MgZnCdO3 (Cm); DFT (PBE); cell volume (Z = 4) 329.0 Å³; volume per atom 13.71 Å³
hexagonal perovskite Ba3MgSb2O9; r2SCAN meta-GGA; cell volume (Z = 2) 429.9 Å³; volume per atom 14.33 Å³
CdTe3 (P-3m1); r2SCAN+rVV10; unit cell volume (Z = 2) 269.9 Å³
Cu2Hg3S4 (P21/c); r2SCAN meta-GGA; cell volume V 411.8 Å³; number of atoms in the cell 18
TaNbRu2 (Imma); r2SCAN meta-GGA; volume of the unit cell 252.0 Å³; number of formula units Z 4; volume per atom 15.75 Å³
BaAuIn5 (P4/mmm); AM05; cell volume (Z = 1) 186.1 Å³; volume per atom 26.59 Å³
Ag2InAlSe4 (I-4); PET-OMAD-S+D3(BJ) (machine-learned potential); cell volume 396.8 Å³; number of atoms in the cell 16
BaIr2SnSb (P21/m); r2SCAN meta-GGA; unit-cell volume 233.0 Å³; number of atoms in the cell 10
NiP3O9 (P212121); r2SCAN+U; unit cell volume (Z = 4) 581.9 Å³
α-GeSe (Pnma); BEEF-vdW; unit cell volume (Z = 4) 210.5 Å³
In3N2Sb (I-4m2); DFT (PBEsol); volume of the unit cell (12 atoms) 248.6 Å³
TaWSSe3 (P3m1); PBE+D3(BJ); unit cell volume (Z = 1) 119.6 Å³
Mg3ZnTe4 (R-3m); DFT (PBEsol); volume of the unit cell (hexagonal axes) 600.5 Å³; number of atoms in the cell 24; volume per atom 25.02 Å³
Sr3Bi2O8 (R-3m); MS-B86bl; unit cell volume (hexagonal axes) 692.0 Å³; number of formula units Z 3; volume per atom 17.74 Å³
Y2O2(CO3) (Ama2); r2SCAN meta-GGA; unit-cell volume 387.8 Å³; number of formula units Z 4; volume per atom 12.12 Å³
HgOs3O9 (P6/mmm); r2SCAN meta-GGA; unit-cell volume 170.8 Å³; number of formula units Z 1